According to r2SCAN+rVV10, NaFeS₂ (C2/m, #12) has a pressure coefficient of the band gap dE_g/dP of -99.9 meV/GPa, a computed dE_g/d ln V of 2.09 eV, a computed dE_g^dir/d ln V of 1.94 eV, a volume scaling exponent of the magnetic moment of 0.30 and a bulk modulus (K) of 20.9 GPa.
According to r2SCAN+rVV10, C₄H₃KN₂O₄ (C2/c, #15) has a pressure coefficient of the band gap dE_g/dP of -26.3 meV/GPa, a computed dE_g/d ln V of 0.41 eV, a computed dE_g^dir/d ln V of 0.61 eV and a bulk modulus (K) of 15.5 GPa.
At the r2SCAN+rVV10 level, lüneburgite (Mg₃[BPO₄(OH)₃]₂·6H₂O) shows a pressure coefficient of the band gap dE_g/dP of 117 meV/GPa, a computed dE_g/d ln V of -6.57 eV, a computed dE_g^dir/d ln V of -7.39 eV and a bulk modulus (K) of 56.2 GPa.
At the r2SCAN+rVV10 level, Ba₂Ag₂TeSe₂ (C2/m, #12) shows a pressure coefficient of the band gap dE_g/dP of 35.3 meV/GPa, a computed dE_g/d ln V of -1.39 eV, a computed dE_g^dir/d ln V of -1.39 eV and a bulk modulus (K) of 39.4 GPa.
According to r²SCAN, NaYCr₂O₈ (I4̄m2, #119) has a pressure coefficient of the band gap dE_g/dP of -8.5 meV/GPa, a computed dE_g/d ln V of 0.72 eV, a computed dE_g^dir/d ln V of 0.72 eV and a bulk modulus (K) of 84.6 GPa.
According to r²SCAN, Ba₂IrO₅ (Pnma, #62) has a pressure coefficient of the band gap dE_g/dP of -11.4 meV/GPa, a computed dE_g/d ln V of 1.01 eV, a volume scaling exponent of the magnetic moment of 0.24 and a bulk modulus (K) of 88.7 GPa.
At the r²SCAN level, NaHoS₂ (R3̄m, #166) (remark: 4f levels left out) shows a pressure coefficient of the band gap dE_g/dP of -45.6 meV/GPa, a computed dE_g/d ln V of 2.25 eV, a computed dE_g^dir/d ln V of 1.53 eV and a bulk modulus (K) of 49.4 GPa.
At the r²SCAN level, La5Si3N9 (Cmce) shows a pressure coefficient of the band gap dE_g/dP of -2.0 meV/GPa, a computed dE_g/d ln V of 0.28 eV, a computed dE_g^dir/d ln V of 0.28 eV and a bulk modulus (K) of 144 GPa.
According to r²SCAN, CsK2PdF5 (P4/mbm) has a pressure coefficient of the band gap dE_g/dP of 20.4 meV/GPa, a computed dE_g/d ln V of -0.64 eV, a computed dE_g^dir/d ln V of -0.66 eV and a bulk modulus (K) of 31.5 GPa.
According to r2SCAN+rVV10, SrLaAuSeS₂ (Cmcm, #63) has a pressure coefficient of the band gap dE_g/dP of 33.4 meV/GPa, a computed dE_g/d ln V of -1.64 eV, a computed dE_g^dir/d ln V of -1.64 eV and a bulk modulus (K) of 49.1 GPa.
According to r²SCAN, spinel CuIn₅S₈ has a pressure coefficient of the band gap dE_g/dP of 76.8 meV/GPa, a computed dE_g/d ln V of -5.88 eV, a computed dE_g^dir/d ln V of -6.22 eV and a bulk modulus (K) of 76.5 GPa. Measurements on CuIn5S8 (spinel, Fd-3m) find a pressure slope of the gap of 61 meV/GPa (298 K, indirect gap, optical absorption).
At the r2SCAN+U level, Sr₃LaCr₂O₈ (Amm2, #38) shows a pressure coefficient of the band gap dE_g/dP of -7.5 meV/GPa, a computed dE_g/d ln V of 1.13 eV, a volume scaling exponent of the magnetic moment of 0.27 and a bulk modulus (K) of 151 GPa.
According to r2SCAN+U, YNi₃Co₄O₁₂ (Im3̄, #204) has a pressure coefficient of the band gap dE_g/dP of 1.5 meV/GPa, a computed dE_g/d ln V of -0.33 eV, a computed dE_g^dir/d ln V of -0.41 eV, a volume scaling exponent of the magnetic moment of 3.35 and a bulk modulus (K) of 221 GPa.
According to r²SCAN, Bi₂Te₂O₇ (C2/m, #12) has a pressure coefficient of the band gap dE_g/dP of 66.4 meV/GPa, a computed dE_g/d ln V of -1.80 eV, a computed dE_g^dir/d ln V of -2.02 eV and a bulk modulus (K) of 27.1 GPa.
At the r2SCAN+U level, MgNiGe₂O₆ (C2/c, #15) shows a pressure coefficient of the band gap dE_g/dP of 3.7 meV/GPa, a computed dE_g/d ln V of -0.51 eV, a computed dE_g^dir/d ln V of -0.51 eV, a volume scaling exponent of the magnetic moment of 0.01 and a bulk modulus (K) of 135 GPa.
According to r²SCAN, AgZnF₅ (P1̄, #2) has a pressure coefficient of the band gap dE_g/dP of 133 meV/GPa, a computed dE_g/d ln V of -2.13 eV, a computed dE_g^dir/d ln V of -0.94 eV and a bulk modulus (K) of 16.0 GPa.
According to r2SCAN+rVV10, C₃H₁₄AgClN₆OS₃ (P1̄, #2) has a pressure coefficient of the band gap dE_g/dP of -25.7 meV/GPa, a computed dE_g/d ln V of 0.39 eV, a computed dE_g^dir/d ln V of 0.47 eV and a bulk modulus (K) of 15.0 GPa.
According to r2SCAN+rVV10, C40H24S2 (P-1) has a pressure coefficient of the band gap dE_g/dP of -150 meV/GPa, a computed dE_g/d ln V of 1.74 eV, a computed dE_g^dir/d ln V of 1.74 eV and a bulk modulus (K) of 11.6 GPa.
At the r2SCAN+rVV10 level, Na₃ErCl₆ (P2₁/c, #14) (remark: 4f levels left out) shows a pressure coefficient of the band gap dE_g/dP of -29.1 meV/GPa, a computed dE_g/d ln V of 0.73 eV, a computed dE_g^dir/d ln V of 0.75 eV and a bulk modulus (K) of 25.0 GPa.
According to r2SCAN+rVV10, C₁₀H₁₄Br₂ClN (P1̄, #2) has a pressure coefficient of the band gap dE_g/dP of -144 meV/GPa, a computed dE_g/d ln V of 1.61 eV, a computed dE_g^dir/d ln V of 1.22 eV and a bulk modulus (K) of 11.2 GPa.
According to r²SCAN, Sr₂Pb₂GdCu₃O₈ (P4/mmm, #123) has a pressure coefficient of the band gap dE_g/dP of -2.1 meV/GPa, a computed dE_g/d ln V of 0.23 eV, a computed dE_g^dir/d ln V of -3.12 eV, a volume scaling exponent of the magnetic moment of 0.06 and a bulk modulus (K) of 112 GPa.
According to r2SCAN+rVV10, C₁₂H₉BrClN₃O₃ (Cc, #9) has a pressure coefficient of the band gap dE_g/dP of -107 meV/GPa, a computed dE_g/d ln V of 1.50 eV, a computed dE_g^dir/d ln V of 1.50 eV and a bulk modulus (K) of 14.0 GPa.
At the r²SCAN level, CsRhF₄ (P1̄, #2) shows a pressure coefficient of the band gap dE_g/dP of 16.5 meV/GPa, a computed dE_g/d ln V of -0.33 eV, a computed dE_g^dir/d ln V of -0.33 eV and a bulk modulus (K) of 20.1 GPa.
According to r2SCAN+rVV10, C₂₆H₂₂Ag₂F₁₄O₄S₂ (P1̄, #2) has a pressure coefficient of the band gap dE_g/dP of -117 meV/GPa, a computed dE_g/d ln V of 1.49 eV and a bulk modulus (K) of 12.7 GPa.